DFT results

Li2SrBr4 (Pnma) was studied in r²SCAN+rVV10, where its unit-cell volume equals 697.8 Å³ and its number of atoms in the cell equals 28.

Within r²SCAN+rVV10, TlCuSe2 (I-42d) is found to have a volume of the conventional unit cell (16 atoms) of 404.0 Å³.

LiInSe2 (I4/mcm) was studied in r²SCAN, where its unit cell volume equals 383.4 Å³, its number of atoms in the cell equals 16 and its volume per atom equals 23.96 Å³.

Within r²SCAN, Cr5Ge3 (I4/mcm) is found to have a volume of the unit cell of 397.4 Å³ and a number of atoms in the cell of 32.

Within HSE, ordered Mg0.5Zn0.5Te (I-42d) is found to have a volume of the unit cell of 500.9 Å³, a number of atoms in the cell of 16 and a volume per atom of 31.30 Å³.

TiNbN2 (P4/mmm) was studied in r²SCAN, where its unit cell volume (Z = 1) equals 40.63 Å³.

Within PET-MAD-S 1.6 (machine-learned potential), Cd3GeN (Pm-3m) is found to have a unit cell volume (Z = 1) of 92.66 Å³ and a volume per atom of 18.53 Å³.

Within GFN1-xTB (tight binding), Sn3Si5 (P-43m) is found to have a volume of the conventional unit cell of 204.7 Å³ and a number of formula units Z of 1.

Within r²SCAN, AlSiCN (Pmn21) is found to have a unit cell volume (Z = 2) of 82.88 Å³ and a volume per atom of 10.36 Å³.

Within GGA-PBE, Rb2CO3 (P63/mcm) is found to have a unit cell volume (12 atoms) of 219.6 Å³.

Within r²SCAN+SOC, Si3CSn2 (Cm) is found to have a cell volume V (Z = 2) of 244.0 Å³.

Within r²SCAN+rVV10, CaMo3S4 (P-1) is found to have a volume of the conventional unit cell (16 atoms) of 303.0 Å³.

Within r²SCAN, Tm5NiAl2 (I4/mcm) is found to have a conventional cell volume of 757.8 Å³ and a number of formula units Z of 4.

Xe (Fm-3m) was studied in r²SCAN+D3(BJ), where its volume of the unit cell equals 244.0 Å³ and its number of atoms in the cell equals 4.

Within r²SCAN, TiSi2 (I4/mmm) is found to have a unit cell volume (6 atoms) of 84.48 Å³.

TaMoRh8 (Cmmm) was studied in HISS, where its conventional cell volume (Z = 2) equals 279.6 Å³.